{"compound": "rock-salt lithium fluoride", "system": "at a pressure of 5 GPa", "measured": "LiF (Fm-3m) at ambient pressure: band gap = 13.6 eV (direct, at zone centre)", "method": "r2SCAN+D3(BJ)", "calculated band gap [eV]": 10.8}
{"compound": "ordered In0.5Ga0.5Sb (11-20)", "space_group": "P3m1, No. 156", "system": "4.5 Å thick film", "measured": "bulk In0.5Ga0.5Sb (alloy, F-43m): band gap = 0.34 eV", "method": "DFT (PBEsol)", "calculated band gap [eV]": 1.4}
{"compound": "ZnTe", "space_group": "F-43m", "measured": "band gap = 2.25 eV (cubic, 300 K)", "method": "HSEsol", "calculated band gap [eV]": 2.1}
{"compound": "RuBe2", "space_group": "P-62m", "measured": "RuBe2 (phase not stated): band gap = 0 eV (a metal, no gap)", "method": "DFT (r2SCAN)", "calculated band gap [eV]": 0.0}
{"compound": "zinc-blende cadmium sulfide", "space_group": "F-43m, No. 216", "system": "at a pressure of 6 GPa", "measured": "CdS (zincblende, F-43m) at ambient pressure: band gap = 2.4 eV (300 K, direct)", "method": "DFT (PBE)", "calculated band gap [eV]": 1.2}
{"compound": "BeZnSe2", "space_group": "R3m, No. 160", "method": "HSE06@PBE", "calculated band gap [eV]": 3.4}
{"compound": "LiCu2VO4", "space_group": "Pmn2_1, No. 31", "method": "DD-r2SCANH with spin-orbit coupling", "calculated band gap [eV]": 2.3}
{"compound": "antifluorite rubidium telluride", "space_group": "Fm-3m, No. 225", "measured": "Rb2Te (phase not stated): band gap = 3.3 eV", "method": "hybrid DFT (HSE06)", "calculated band gap [eV]": 2.7}
{"compound": "Cu2O", "space_group": "Pn-3m", "measured": "band gap = 2.0 eV (bulk)", "method": "GW (G0W0@PBE)", "calculated band gap [eV]": 1.1}
{"compound": "PdSe5", "space_group": "P-1, No. 2", "method": "r2SCAN+rVV10", "calculated band gap [eV]": 0.1}
{"compound": "rock-salt strontium sulfide", "space_group": "Fm-3m, No. 225", "system": "+2.4% [111] uniaxial strain, lateral dimensions fixed", "measured": "unstrained SrS (face-centred cubic, Fm-3m): band gap = 4.3 eV", "method": "B3LYP", "calculated band gap [eV]": 4.3}
{"compound": "In2AlPSb2", "space_group": "I-4m2", "method": "HSE06@PBE", "calculated band gap [eV]": 0.8}
{"compound": "Ba4(Se2)(HF2)2F4", "space_group": "P-1, No. 2", "method": "r2SCAN+rVV10", "calculated band gap [eV]": 2.3}
{"compound": "Al3PAs2", "space_group": "P3m1", "system": "-2% biaxial strain in the (10-10) plane", "method": "DFT (PBEsol)", "calculated band gap [eV]": 1.1}
{"compound": "YNiPb", "space_group": "Pnma", "method": "DFT (r2SCAN)", "calculated band gap [eV]": 0.0}
{"compound": "Sr3IrI3", "space_group": "I4_132, No. 214", "method": "hybrid DFT (HSE06)", "calculated band gap [eV]": 2.0}
{"compound": "dihydroxyaluminum sodium carbonate", "space_group": "Imma, No. 74", "method": "DD-r2SCANH", "calculated band gap [eV]": 9.9}
{"compound": "AlSbO4", "space_group": "P2/c", "method": "r2SCAN+rVV10", "calculated band gap [eV]": 3.1}
{"compound": "LaTiOsO6", "space_group": "Cmm2", "method": "DFT (r2SCAN)", "calculated band gap [eV]": 0.6}
{"compound": "Cs3SbBr6", "space_group": "Fm-3m, No. 225", "method": "r2SCAN+rVV10", "calculated band gap [eV]": 3.1}
{"compound": "CaMgS2", "space_group": "P4/mmm, No. 123", "method": "DFT (PBE)", "calculated band gap [eV]": 2.1}
{"compound": "rubidium dititanate", "space_group": "C2/m, No. 12", "method": "hybrid DFT (HSE06)", "calculated band gap [eV]": 5.3}
{"compound": "Al3CrO6", "space_group": "Cmc21", "method": "r2SCAN+U", "calculated band gap [eV]": 3.5}
{"compound": "zinc-blende beryllium selenide", "system": "-0.75% (001) biaxial strain", "measured": "unstrained BeSe (adamantine, F-43m): band gap = 4.3 eV (300 K)", "method": "GW (G0W0@PBE)", "calculated band gap [eV]": 3.7}